At the r²SCAN+rVV10 level, SiSF2 (Pnna) shows an electron effective mass of 1.70 electron masses.